Simulation summary

compound, symmetry, method, result
Al, Fm-3m, EAM (force field), conventional cell volume 65.55 Å³; number of atoms in the cell 4
BaSn, Cmcm, PET-OMat-S (machine-learned potential), unit-cell volume (Z = 4) 326.4 Å³
W, Im-3m, GGA-PBEsol, unit cell volume (2 atoms) 31.35 Å³; volume per atom 15.68 Å³
CsPbBr2Cl, P4/mmm, r²SCAN, cell volume V 200.7 Å³; number of atoms in the cell 5; volume per atom 40.14 Å³